DFT results

wurtzite GaAs (space group P6_3mc) by MS2 => volume of the conventional unit cell 91.89 Å³, number of atoms in the cell 4